Calculated properties

wurtzite aluminium nitride in P6<sub>3</sub>mc, No. 186, nickel-for-aluminum substitution, growth conditions most conducive to defect formation; r2SCAN with HSE06 band edges; formation energy with Fermi level at valence band top (charge -3) 16.40 eV
Se<sub>3</sub>SiSn in P2<sub>1</sub>/c, No. 14, phosphorus-for-silicon substitution, growth conditions most conducive to defect formation; r2SCAN+rVV10 with HSE06 band edges (remark: further charges may be stable); formation energy with Fermi level at valence band top (charge +1) 0.23 eV; formation energy with Fermi level at valence band top (charge -1) 2.05 eV